DFT results

* ZnBe4Te4S in R3m: HSE06 volume of the conventional unit cell (hexagonal axes, 30 atoms) 655.8 Å³
* Na2CrO4 in I-4: r²SCAN volume of the conventional unit cell 212.4 Å³, number of formula units Z 2, volume per atom 15.17 Å³
* YInAl2O6 in R32: PBEsol volume of the conventional unit cell (hexagonal axes, Z = 3) 300.4 Å³, volume per atom 10.01 Å³
* NbMo2O6 in P4_2/mnm: r²SCAN volume of the conventional unit cell (18 atoms) 207.0 Å³, volume per atom 11.50 Å³
* Cd3S2Se in R3m: MACE-MPA-0 (machine-learned potential) volume of the conventional unit cell (hexagonal axes) 496.4 Å³, number of formula units Z 3, volume per atom 27.58 Å³
* Sn2P2S6 in Pc: r²SCAN volume of the conventional unit cell (Z = 2) 491.8 Å³
* LaWN3 in Pna21: r2SCAN+rVV10 volume of the conventional unit cell 256.6 Å³, number of formula units Z 4, volume per atom 12.83 Å³
* SnGe3 in R-3m: LDA volume of the conventional unit cell (hexagonal axes) 589.1 Å³, number of formula units Z 6
* BaPt4Al in F-43m: PET-OMat-S (machine-learned potential) volume of the conventional unit cell 472.9 Å³, number of atoms in the cell 24
* InGaN2 in P3m1: GFN1-xTB (tight binding) volume of the conventional unit cell 119.7 Å³, number of formula units Z 2, volume per atom 14.96 Å³
* HfSSe in P2_1/m: SevenNet-l3i5+D3(BJ) (machine-learned potential) volume of the conventional unit cell 138.6 Å³, number of atoms in the cell 6
* Na3ZnYSe4 in P-43m: r²SCAN volume of the conventional unit cell 248.9 Å³, number of formula units Z 1
* LaEuP2O8 in I-4m2: PBEsol volume of the conventional unit cell (24 atoms) 315.0 Å³
* Ti7WSnO in C2221: r²SCAN volume of the conventional unit cell 634.0 Å³, number of atoms in the cell 40
* cubic Rb2TeI6: HSE06 volume of the conventional unit cell 1656 Å³, number of formula units Z 4
* In2O3 in Pbcn: MACE-MPA-0 (machine-learned potential) volume of the conventional unit cell (20 atoms) 256.2 Å³, volume per atom 12.81 Å³
* Rh2SiAs2Te in P21: HSEsol volume of the conventional unit cell 211.3 Å³, number of atoms in the cell 12
* GdGaAl34N36 in P3m1: r²SCAN volume of the conventional unit cell 765.4 Å³, number of formula units Z 1
* RuGe in Pnma: HISS volume of the conventional unit cell 114.4 Å³, number of formula units Z 4
* Cs3La3S3Te2Se in Cm: r²SCAN volume of the conventional unit cell (24 atoms) 885.7 Å³
* Sr2Ca3Pd2 in P-1: PET-MAD-S 1.6 (machine-learned potential) volume of the conventional unit cell 229.3 Å³, number of formula units Z 1
* Ge6HfSe8 in R-3: rev-vdW-DF2 volume of the conventional unit cell (hexagonal axes) 1167 Å³, number of formula units Z 3
* Mo2Cr2CN3 in P3m1: MACE-MPA-0 (machine-learned potential) volume of the conventional unit cell 74.56 Å³, number of atoms in the cell 8
* RuSe2 in C2/m: rVV10 volume of the conventional unit cell (12 atoms) 251.6 Å³